We ran r2SCAN on AlPdIrTi (I-4m2) and found that its permittivity at 633 nm (ε1) is 8.8 and its permittivity at 633 nm (ε2) is 22.
When Ni7Co2 (P-31m) is calculated with r2SCAN, the permittivity at 633 nm (ε1) is -12 and the permittivity at 633 nm (ε2) is 23.
We ran r2SCAN on LaZn2P2 (P-3m1) and found that its permittivity at 633 nm (ε1) is 8.8 and its permittivity at 633 nm (ε2) is 6.1.
When Y2Fe3Al (P63/mmc) is calculated with r2SCAN, the permittivity at 633 nm (ε1) is 0.91 and the permittivity at 633 nm (ε2) is 20.
When SrMgAu2In (I-4m2) is calculated with r2SCAN, the permittivity at 633 nm (ε1) is -17 and the permittivity at 633 nm (ε2) is 9.5.
When ZrCu2Zn9 (P6/mmm) is calculated with r2SCAN, the permittivity at 633 nm (ε1) is -2.5 and the permittivity at 633 nm (ε2) is 37.
When Pt12Y3Sb (P4/mmm) is calculated with r2SCAN, the permittivity at 633 nm (ε1) is 13 and the permittivity at 633 nm (ε2) is 24.
When Ru5Mg2SiP2 (P4/mbm) is calculated with r2SCAN, the permittivity at 633 nm (ε1) is 7.4 and the permittivity at 633 nm (ε2) is 13.
When Pt4Rh5Ni (P4/mmm) is calculated with r2SCAN, the permittivity at 633 nm (ε1) is -28 and the permittivity at 633 nm (ε2) is 25.
When AlGa2Au2 (P6_3/mmc) is calculated with r2SCAN, the permittivity at 633 nm (ε1) is 4.6 and the permittivity at 633 nm (ε2) is 17.
We ran r2SCAN on Al5CuNi6 (Immm) and found that its permittivity at 633 nm (ε1) is -2.7 and its permittivity at 633 nm (ε2) is 9.5.
When Ca2AlSi2 (P4/mbm) is calculated with r2SCAN, the permittivity at 633 nm (ε1) is 6.9 and the permittivity at 633 nm (ε2) is 12.
We ran r2SCAN on IrSr2N2 (I4/mmm) and found that its permittivity at 633 nm (ε1) is 7.5 and its permittivity at 633 nm (ε2) is 3.1.
When Y4TeSe3 (Pm-3m) is calculated with r2SCAN+rVV10, the permittivity at 633 nm (ε1) is -4.6 and the permittivity at 633 nm (ε2) is 2.1.
When ZrPd6Au (P4/mmm) is calculated with r2SCAN, the permittivity at 633 nm (ε1) is 7.8 and the permittivity at 633 nm (ε2) is 27.
We ran r2SCAN on TaLiH4 (P4/mmm) and found that its permittivity at 633 nm (ε1) is -0.88 and its permittivity at 633 nm (ε2) is 14.